Computed values

TiSiO4 (space group P63mc) by rigid-ion Morse (force field) -> volume of the unit cell (Z = 2) 240.1 Å³
HfTe (space group P63/mmc) by LDA -> volume of the unit cell 87.63 Å³, number of atoms in the cell 4
K2TiB2O6 (space group R-3m) by r2SCAN -> volume of the unit cell (hexagonal axes, 33 atoms) 389.7 Å³
Zn3YCa2 (space group P4/mmm) by PET-MAD-S 1.6 (machine-learned potential) -> volume of the unit cell (Z = 1) 142.6 Å³
Fe5Nb4Ge3 (space group Amm2) by r2SCAN -> volume of the unit cell 339.1 Å³, number of atoms in the cell 24, volume per atom 14.13 Å³
Al6IrSi2 (space group P-62m) by PBEsol -> volume of the unit cell (9 atoms) 142.8 Å³
IrSbSe (space group Pca21) by PET-OMat-S+D3(BJ) (machine-learned potential) -> volume of the unit cell 237.7 Å³, number of formula units Z 4
Cu4ICl3 (space group P-43m) by PBEsol -> volume of the unit cell 162.8 Å³, number of formula units Z 1, volume per atom 20.35 Å³
Ir3Mn (space group Cmcm) by SevenNet-l3i5 (machine-learned potential) -> volume of the unit cell 222.5 Å³, number of formula units Z 4, volume per atom 13.91 Å³
CdPbS2O6 (space group Pm) by PBEsol -> volume of the unit cell 134.6 Å³, number of atoms in the cell 10
Be2SiON2 (space group Cmc21) by r2SCAN -> volume of the unit cell (24 atoms) 188.9 Å³
Rh2Ga2Sn (space group P-3m1) by LDA -> volume of the unit cell (5 atoms) 82.21 Å³
rhombohedral NbKO3 (space group R3m) by r2SCAN -> volume of the unit cell (hexagonal axes, 15 atoms) 195.2 Å³
BI3 (space group P63/m) by PET-OMat-S+D3(BJ) (machine-learned potential) -> volume of the unit cell 303.4 Å³, number of formula units Z 2
NiBSe3 (space group C2/m) by r²SCAN+rVV10 -> volume of the unit cell (20 atoms) 360.2 Å³, volume per atom 18.01 Å³
BiNb2O7 (space group Cc) by r²SCAN+rVV10 -> volume of the unit cell (Z = 8) 1000 Å³, volume per atom 12.50 Å³
Ni5F12 (space group P312) by r²SCAN+U -> volume of the unit cell (Z = 1) 183.4 Å³
ScCsPBr (space group R3m) by r2SCAN -> volume of the unit cell (hexagonal axes) 359.0 Å³, number of atoms in the cell 12
AlCuNiTa (space group F-43m) by PBEsol -> volume of the unit cell (Z = 4) 213.3 Å³
ScBiO4 (space group P2/c) by r2SCAN -> volume of the unit cell 151.4 Å³, number of atoms in the cell 12
TiGeO4 (space group I41/amd) by HSE06 -> volume of the unit cell (24 atoms) 249.1 Å³
TaCsOBrCl3 (space group P1) by SevenNet-l3i5+D3(BJ) (machine-learned potential) -> volume of the unit cell 189.3 Å³, number of formula units Z 1
Pd6Fe2V (space group Fmmm) by MACE-MPA-0 (machine-learned potential) -> volume of the unit cell 520.9 Å³, number of atoms in the cell 36
BeBrCl (space group Ima2) by r²SCAN+D3(BJ) -> volume of the unit cell (12 atoms) 290.8 Å³, volume per atom 24.23 Å³
V2WC3 (space group Cm) by PBEsol -> volume of the unit cell (Z = 2) 113.6 Å³
HgSe (space group Cmc21) by PET-OMat-S+D3(BJ) (machine-learned potential) -> volume of the unit cell 236.5 Å³, number of formula units Z 4
VPt (space group P4/mmm) by LAK -> volume of the unit cell 28.80 Å³, number of formula units Z 1
Sn2ZnCdO6 (space group R3) by RPBE+D3 -> volume of the unit cell (hexagonal axes) 381.8 Å³, number of atoms in the cell 30
AgBa2O3 (space group Immm) by r²SCAN+rVV10 -> volume of the unit cell 214.7 Å³, number of atoms in the cell 12, volume per atom 17.89 Å³
Ba2SnTiO6 (space group Fm-3m) by PET-OMat-S+D3(BJ) (machine-learned potential) -> volume of the unit cell 545.1 Å³, number of atoms in the cell 40, volume per atom 13.63 Å³
Zn2Cd3SSe4 (space group Imm2) by PET-OMAD-S+D3(BJ) (machine-learned potential) -> volume of the unit cell 484.9 Å³, number of formula units Z 2
CaCuZnAl (space group R3m) by PET-MAD-S 1.6 (machine-learned potential) -> volume of the unit cell (hexagonal axes) 240.2 Å³, number of atoms in the cell 12